DFT results

Q: What does SCAN give for Ga₃Sb₂ (space group No. 164)?
A: The unit cell volume (Z = 1) is 123.3 Å³.

Task: estimate the SevenNet-0 (machine-learned potential) result for TaNbRu₃Co₃ (space group No. 115).
Answer: unit cell volume (Z = 1) 108.8 Å³

Q: What does HSE06 give for Ca₂Ag (space group No. 140)?
A: The unit cell volume (12 atoms) is 386.2 Å³.

Q: What does HSE06 give for RuPd₃ (space group No. 221)?
A: The unit cell volume (4 atoms) is 57.61 Å³.

Q: What does optB88-vdW give for alpha-Mg₃Bi₂?
A: The unit cell volume (Z = 1) is 141.6 Å³.

Task: estimate the PBEsol result for Zr₅Ru₄Ni (space group No. 123).
Answer: unit cell volume (10 atoms) 167.0 Å³

Task: estimate the LDA result for LaIr2B2 (space group Fddd).
Answer: unit cell volume 595.5 Å³, number of formula units Z 8 and volume per atom 14.89 Å³

Q: What does r²SCAN give for VCu3 (space group P63/mmc) (remark: not the ground state)?
A: The unit cell volume is 99.20 Å³, the number of atoms in the cell is 8 and the volume per atom is 12.40 Å³.

Q: What does r²SCAN, at 300 K with vibrations give for fcc Pt?
A: The unit cell volume is 61.72 Å³ and the number of atoms in the cell is 4.

Q: What does vdW-DF2 give for Lu₄SnN₂S (space group No. 187)?
A: The unit cell volume (8 atoms) is 152.7 Å³.

Task: estimate the PBEsol result for BaSrGa₄O₈ (space group No. 216).
Answer: unit cell volume 726.6 Å³, number of formula units Z 4 and volume per atom 12.97 Å³

Task: estimate the r²SCAN result for Li₂Y₂Co₁₅ (space group No. 1).
Answer: unit cell volume 242.4 Å³, number of atoms in the cell 19 and volume per atom 12.76 Å³